First-principles data

[GGA-PBE] rhombohedral AlVO3 (R32): unit cell volume (hexagonal axes, 30 atoms) = 284.1 Å³
[r²SCAN] monoclinic Al2Si2O5F4 (Cm): unit cell volume (Z = 2) = 309.4 Å³
[MACE-MPA-0 (machine-learned potential)] tetragonal Cs2LiInI6 (P4/mmm) (remark: doubtful: it relaxed to a cell whose proportions differ from the given one's by over 8%): unit cell volume = 456.7 Å³, number of formula units Z = 1
[GGA-PBEsol] Ga3AlAs3Sb (R3m): unit cell volume (hexagonal axes) = 579.9 Å³, number of formula units Z = 3
[PET-MAD-S 1.6 (machine-learned potential)] CdZn2HgTe4 (I-4): unit cell volume = 507.3 Å³, number of formula units Z = 2
[PET-OMat-S (machine-learned potential)] tetragonal CaWO4 (I41/a): unit cell volume = 325.7 Å³, number of atoms in the cell = 24
[HSE] trigonal SrInSnH (P3m1): unit cell volume (4 atoms) = 99.16 Å³
[r²SCAN] rhombohedral YMg3N3 (R3m): unit cell volume (hexagonal axes) = 276.6 Å³, number of formula units Z = 3